Q: What does r2SCAN+rVV10 give for Fr2KYCl6 (space group Fm-3m)?
A: The electron density of states mass is 1.5 m_e, the effective density of conduction states at 300 K is 4.6e+19 per cm³, the distance to the next conduction band is 0.00 eV, the hole mass is 3.2 m_e, the hole density of states mass is 11 m_e and the effective density of valence states at 300 K is 9.4e+20 per cm³.

Task: estimate the r2SCAN result for CaZnOS (space group P63mc).
Answer: electron density of states mass 0.29 m_e, effective density of conduction states at 300 K 3.9e+18 per cm³, distance to the next conduction band 0.58 eV, hole mass 1.0 m_e, hole density of states mass 1.8 m_e and effective density of valence states at 300 K 6.1e+19 per cm³

Q: What does r2SCAN+rVV10 give for Ba2Cu2Te2S (space group C2/m)?
A: The electron density of states mass is 0.78 m_e, the effective density of conduction states at 300 K is 1.7e+19 per cm³, the distance to the next conduction band is 0.94 eV, the hole mass is 0.72 m_e, the hole density of states mass is 2.5 m_e and the effective density of valence states at 300 K is 1e+20 per cm³.

Task: estimate the r2SCAN result for Rb3Li2PuF9 (space group P-3m1).
Answer: electron density of states mass 18 m_e, effective density of conduction states at 300 K 1.9e+21 per cm³, distance to the next conduction band of its spin 0.58 eV, distance to the conduction bottom of the other spin 0.97 eV, hole density of states mass 24 m_e and effective density of valence states at 300 K 3e+21 per cm³